First-principles data

We ran r²SCAN+rVV10 on CeCl₂F₂ (Cmmm, #65) and found that its conduction-band effective mass is 13.00 m₀.
When In₃P₂Sb (I4/mmm, #139) is calculated with r2SCAN meta-GGA, the calculated bandgap is 0.00 eV.
When PtAg₃ (Pm-3m, #221) is calculated with SOGGA, the calculated bandgap is 0.00 eV.
When Hf2Pt3 (Cmcm) is calculated with r2SCAN meta-GGA, the ρλ figure of merit along the worst transport axis is 19.1 ×10⁻¹⁶ Ω m².
When diamond cubic Si (Fd-3m) is calculated with HSE06 hybrid DFT, the calculated bandgap is 1.13 eV. Experimentally, it has a band gap of 1.11 eV (indirect).
We ran r²SCAN with HSE06 band edges on Hf on Lu's site in Lu4Hf3O12 (P-1) (site 2i at 0.39 0.7 0.87, in the growth that favours it most) (remark: further charges may be stable) and found that its ΔEf(q = +1) with the Fermi energy at the VBM is -4.65 eV and its ΔEf(q = -1) with the Fermi energy at the VBM is 6.06 eV.
We ran r2SCAN meta-GGA on Y4NS2 (R-3m) and found that its 4d-projected local density of states at the Fermi level per eV per yttrium atom is 0.40, its 2p-projected local density of states at the Fermi level per eV per nitrogen atom is 0.053 and its 3p-projected local density of states at the Fermi level per eV per sulfur atom is 0.043.
We ran DFT-LDA on Ni3AgN (Pm-3m) and found that its magnetic moment is 0.00 μB per atom.